Computed values

- Ba-Ni-Ga compound BaNi2Ga2 (P2_1/c): DFT (r2SCAN) ⟨q_Bader⟩(Ba) 1.25 e, ⟨q_Bader⟩(Ni) -0.51 e, ⟨q_Bader⟩(Ga) -0.12 e
- ordered Ba0.5Sr0.5CuSF (P4mm), +2.4% shear strain between [110] and [001]: r2SCAN+D4 ε_s 12.5
- LiBiCoF6 (P-31c): r2SCAN+U magnitude of the spin contribution to the cobalt magnetic moment in the presence of SOC 2.64 Bohr magnetons
- Ni0.333Cu0.667Nb2O6 (Pbcn), random alloy: r2SCAN+U mixing enthalpy 0.8 meV/atom, Ω (regular solution model) 0.031 eV per shared site, net spin moment m_s 0.15 μB per atom, D_calc 5.61 g/cm³, excess volume over the linear Vegard interpolation between end members 0.1 %